Simulation summary

Crystal & Space group & Theory & Result \\
\hline
HfOSe & P2_13, #198 & r2SCAN & volume of the conventional unit cell (Z = 4) 195.7 Å³ \\
Ti2GeSi3 & C2, #5 & r2SCAN & unit cell volume 173.1 Å³; number of formula units Z 2 \\
Mg3Sc2 & R-3m, #166 & SevenNet-l3i5 (machine-learned potential) & cell volume (hexagonal axes, 15 atoms) 357.1 Å³ \\
ZrMoSi & I4/mmm & WC & conventional cell volume (12 atoms) 203.1 Å³ \\
Nb5TaIr2 & P-4m2 & SevenNet-l3i5 (machine-learned potential) & cell volume 139.3 Å³; number of formula units Z 1 \\
CsKNa2Se2 & P-4m2, #115 & r2SCAN & volume of the conventional unit cell 217.7 Å³; number of formula units Z 1 \\
cesium iodide & Fm-3m, #225 & r2SCAN+U & volume of the unit cell (8 atoms) 472.2 Å³; volume per atom 59.03 Å³ \\
Co8Mn3FeGa4 & Pm-3m, #221 & r2SCAN & conventional cell volume 184.8 Å³; number of atoms in the cell 16 \\
ScCoGa5 & P4/mmm, #123 & r2SCAN & volume of the conventional unit cell (7 atoms) 110.3 Å³ \\
LiMnPO & Pmma, #51 & r2SCAN & volume of the conventional unit cell (8 atoms) 105.7 Å³ \\
ScSbSe & I4/mmm, #139 & SevenNet-0 (machine-learned potential) & conventional cell volume (Z = 4) 276.4 Å³; volume per atom 23.03 Å³ \\
Tb2Ti3Ge4 & Pnma & r2SCAN & unit cell volume (Z = 4) 679.0 Å³ \\
Zn2Cd2SeTe3 & Amm2 & MACE-MPA-0 (machine-learned potential) & unit cell volume 503.6 Å³; number of atoms in the cell 16; volume per atom 31.48 Å³ \\
Ca3SnO & R-3m, #166 & HSE06 & unit cell volume (hexagonal axes, 45 atoms) 1035 Å³ \\
BaAgBi & P63/mmc & r2SCAN & cell volume (6 atoms) 201.1 Å³ \\
Lu4Fe13C4 & Cmmm, #65 & PBE & cell volume V (42 atoms) 546.0 Å³ \\